[r²SCAN+U] trigonal LaAlNpO6 in No. 163: mean Bader charge (La) = 2.29 e, mean Bader charge (Al) = 2.59 e, mean Bader charge (Np) = 2.82 e, mean Bader charge (O) = -1.28 e
[r²SCAN] orthorhombic Ca3Ga2 in No. 71: mean Bader charge (Ca) = 1.26 e, mean Bader charge (Ga) = -1.89 e
[r²SCAN+rVV10] rhombohedral Ba2AgP in No. 160: mean Bader charge (Ba) = 1.29 e, mean Bader charge (Ag) = -0.78 e, mean Bader charge (P) = -1.80 e
[r²SCAN+rVV10] monoclinic MnSbS2Br in No. 12: mean Bader charge (Mn) = 1.30 e, mean Bader charge (Sb) = 1.30 e, mean Bader charge (S) = -0.97 e, mean Bader charge (Br) = -0.66 e
[r²SCAN] Ca2ScZn3 in Cmmm: mean Bader charge (Ca) = 1.29 e, mean Bader charge (Sc) = 1.42 e, mean Bader charge (Zn) = -1.33 e
[r²SCAN+rVV10] C16H14MnN3O4 in P-1: mean Bader charge (N) = -1.31 e, mean Bader charge (H) = 0.09 e, mean Bader charge (Mn) = 1.29 e, mean Bader charge (C) = 0.39 e, mean Bader charge (O) = -1.22 e
[r²SCAN] orthorhombic SrHfNi10 in No. 47: mean Bader charge (Sr) = 1.29 e, mean Bader charge (Hf) = 1.82 e, mean Bader charge (Ni) = -0.31 e
[r²SCAN+rVV10] monoclinic In2Te2Se in No. 9: mean Bader charge (In) = 0.89 e, mean Bader charge (Te) = -0.52 e, mean Bader charge (Se) = -0.74 e